DFT results

According to r2SCAN meta-GGA, the (0001) rhombohedral Mg2Ni3Ga surface [R-3m, No. 166] (Ga termination above Mg and, on the other side, Mg termination above 3 Ni) has an avg. surface energy γ_s of 1.72 J m-2 and an isotropic part of the mean tensile surface stress of 2.2 N/m.
At the r2SCAN meta-GGA level, the (112) tetragonal YPS4 surface [I4_1/acd, No. 142] (S termination above half a layer of S and S) shows an avg. surface energy γ_s of 0.26 J m-2 and an isotropic part of the mean tensile surface stress of 0.1 N/m.